{"formula": "intermetallic TaAgCu₂", "sg": "Fm3̄m, cubic", "xc": "PET-MAD-S 1.6 (machine-learned potential)", "volume of the unit cell (16 atoms) [Å³]": 228.9}
{"formula": "Ga₅P₂As₂Sb", "sg": "C2, monoclinic", "xc": "GFN1-xTB (tight binding)", "unit-cell volume [Å³]": 484.1, "number of formula units Z": 2, "volume per atom [Å³]": 24.20}
{"formula": "scandium hafnium nitride (Sc₂Hf₃N₄)", "sg": "P3̄m1, trigonal", "xc": "r²SCAN", "volume of the conventional unit cell [Å³]": 114.9, "number of formula units Z": 1}
{"formula": "InGaV2O6", "sg": "Pna21", "xc": "HSE06", "unit cell volume [Å³]": 448.4, "number of formula units Z": 4, "volume per atom [Å³]": 11.21}
{"formula": "zinc mercury lead oxide (ZnHgPb₂O₆)", "sg": "R3, rhombohedral", "xc": "r2SCAN50", "volume of the conventional unit cell (hexagonal axes, 30 atoms) [Å³]": 374.6}
{"formula": "yttrium scandium aluminum nitride (Y₂Sc₂AlN₅)", "sg": "R3m, rhombohedral", "xc": "PET-OMAD-S+D3(BJ) (machine-learned potential)", "cell volume (hexagonal axes) [Å³]": 345.6, "number of atoms in the cell": 30}
{"formula": "copper iron sulfide (CuFe₂S₃)", "sg": "Cmc2₁, orthorhombic", "xc": "r²SCAN", "cell volume V (Z = 4) [Å³]": 440.9, "volume per atom [Å³]": 18.37}
{"formula": "nickel germanide (Ni₇Ge)", "sg": "Fm3̄m, cubic", "xc": "PET-OMat-S (machine-learned potential)", "volume of the unit cell [Å³]": 354.0, "number of atoms in the cell": 32}
{"formula": "intermetallic CoRu₂Be₃", "sg": "P6₃/mmc, hexagonal", "xc": "r²SCAN", "cell volume V (12 atoms) [Å³]": 118.0}
{"formula": "N₂PCl", "sg": "P3m1, trigonal", "xc": "rev-vdW-DF2", "volume of the conventional unit cell (12 atoms) [Å³]": 135.9, "volume per atom [Å³]": 11.33}
{"formula": "sodium magnesium zinc arsenide (Na₄MgZn₃As₄)", "sg": "I4̄2m, tetragonal", "xc": "PBEsol", "cell volume V (24 atoms) [Å³]": 493.7, "volume per atom [Å³]": 20.57}
{"formula": "ytterbium platinum arsenide (YbPt₂As₂)", "sg": "Fmmm, orthorhombic", "xc": "PBEsol", "unit-cell volume [Å³]": 376.8, "number of formula units Z": 4}
{"formula": "BiAuTe2", "sg": "R-3m", "xc": "r2SCAN+rVV10", "volume of the conventional unit cell (hexagonal axes) [Å³]": 337.0, "number of formula units Z": 3, "volume per atom [Å³]": 28.08}
{"formula": "iron palladium carbide (Fe₁₅Pd₄₄C)", "sg": "P4/m, tetragonal", "xc": "r²SCAN", "conventional cell volume [Å³]": 857.4, "number of atoms in the cell": 60, "volume per atom [Å³]": 14.29}
{"formula": "intermetallic CaHfNbIr₂", "sg": "I4̄m2, tetragonal", "xc": "PBEsol", "unit cell volume [Å³]": 208.4, "number of atoms in the cell": 10}
{"formula": "palladium selenide (PdSe)", "sg": "P6₃mc, hexagonal", "xc": "r²SCAN", "volume of the conventional unit cell [Å³]": 87.88, "number of atoms in the cell": 4}
{"formula": "In₄PN₃", "sg": "P4̄3m, cubic", "xc": "r²SCAN", "conventional cell volume [Å³]": 143.0, "number of formula units Z": 1}
{"formula": "intermetallic Ti₃Zn₂Ga", "sg": "P3̄m1, trigonal", "xc": "r2SCAN+SOC", "unit-cell volume (6 atoms) [Å³]": 91.98}
{"formula": "Tl₄Te₂Se₅", "sg": "Cm, monoclinic", "xc": "r2SCAN+rVV10", "volume of the unit cell [Å³]": 690.4, "number of formula units Z": 2}
{"formula": "intermetallic Hf₄AuCu₂Ga", "sg": "R3̄m, rhombohedral", "xc": "r²SCAN", "volume of the unit cell (hexagonal axes) [Å³]": 426.3, "number of formula units Z": 3}
{"formula": "face-centered cubic Ar", "xc": "r2SCAN+rVV10", "cell volume (4 atoms) [Å³]": 136.5}
{"formula": "intermetallic W₆CoNi₃Al₆", "sg": "P6̄, hexagonal", "xc": "r²SCAN", "cell volume [Å³]": 230.3, "number of formula units Z": 1}
{"formula": "magnesium gold germanide (Mg₂AuGe)", "sg": "F4̄3m, cubic", "xc": "PBE", "conventional cell volume (16 atoms) [Å³]": 306.6, "volume per atom [Å³]": 19.16}
{"formula": "Ti₄C₃As", "sg": "R3̄m, rhombohedral", "xc": "PBEsol", "unit-cell volume (hexagonal axes) [Å³]": 275.4, "number of atoms in the cell": 24}